DFT results

We ran PBEsol, for the best-conducting or the mean polarisation on Co2Ge2Y in I4/mmm, no. 139 (wavelength: 633, thickness: 10) and found that its lowest plasmon resonance energy (max-conductivity or avg. polarization) is 1.70 eV.
When CdRh2Th2 in P4/mbm, no. 127 is calculated with r²SCAN, for the best-conducting or the mean polarisation (remark: above a zero of ε1 at 0.81 eV that is too damped to count), the lowest plasmon resonance energy (max-conductivity or avg. polarization) is 13.15 eV.
We ran r²SCAN, for the best-conducting or the mean polarisation on Pr2Sn4Zn in Pnma, no. 62 and found that its lowest plasmon resonance energy (max-conductivity or avg. polarization) is 13.82 eV.
When Cr2NiTe4 in Fd-3m, no. 227 is calculated with r²SCAN, for the best-conducting or the mean polarisation (remark: above a zero of ε1 at 1.12 eV that is too damped to count), the lowest plasmon resonance energy (max-conductivity or avg. polarization) is 17.25 eV.